DFT results

Mg2CuIn2 (Ibam); r2SCAN meta-GGA; real part of the dielectric function at 633 nm -31; imaginary dielectric function ε2(633 nm) 18
Cu5TeS4 (P-3m1); HSE06+D3; E_form -0.1 eV/atom
MgZrAs2 (R-3m); r2SCAN meta-GGA; density of states at the Fermi level 0.17 per eV per atom
Cu2ZnSnS4 (P-42c); r2SCAN meta-GGA; maximum e33 over all directions 0.20 C/m²; largest longitudinal piezoelectric modulus d 2.3 pC/N; max. piezo charge constant d (shear mode) 4.6 pC/N; magnitude of dh 0.0 pC/N; highest longitudinal piezoelectric coefficient g 21.5 mV m/N; square of the maximum thickness-mode electromechanical coupling factor 0.3 %
IrTiZrHf (Imm2); r2SCAN meta-GGA; bulk modulus K 142 GPa
TiGeTe6 (C2/m), interstitial Na; r²SCAN+rVV10, against HSE06's band edges; donor ionization energy 0.04 eV; acceptor CTL w.r.t. VBM 0.52 eV; depth of the deepest CTL from the closest band edge 0.04 eV
La5Sb2As2 (Cmce); r²SCAN+rVV10; dNN(La–As) 3.08 Å; dNN(La–Sb) 3.20 Å
InFeNiO4 (R3m); r²SCAN+U; E_form -1.5 eV/atom
SnRhS (P21/c), (010) surface plane, outermost layer SnS, subsurface Rh; r2SCAN meta-GGA; outward relaxation of surface S atoms relative to the slab center -0.07 Å; outward relaxation of surface Sn atoms relative to the slab center 0.07 Å
Ga4Cu4Sr (I4/m); r2SCAN meta-GGA; reflectance at a wavelength of 450 nm 64 %; reflectance at a wavelength of 550 nm 65 %; reflectance at a wavelength of 633 nm 64 %; reflectance at a wavelength of 650 nm 64 %
Ag2BaF6 (P-31m); PBEsol+U (remark: without LO-TO splitting); highest Γ-point phonon frequency 431 1/cm
BiAuPtBaSb (P21/m); r²SCAN+rVV10; Ba-site Vzz 2.72 ×10²¹ V/m²; barium electric field gradient (EFG) asymmetry parameter 0.02; magnitude of the Ba quadrupole coupling constant 15.5 MHz; highest ν_NQR(Ba) 7.77 MHz; Bi-site Vzz -31.3 ×10²¹ V/m²; bismuth electric field gradient (EFG) asymmetry parameter 0.00